Computed values

With GGA-PBEsol, we obtain for orthorhombic CsInCuSe$_2$ in Cmme, no. 67 a unit cell volume (20 atoms) of 594.3 Å³. With r2SCAN+rVV10, we obtain for Li2Sn(OH)6 in P-3 a cell volume of 115.4 Å³ and a number of atoms in the cell of 15.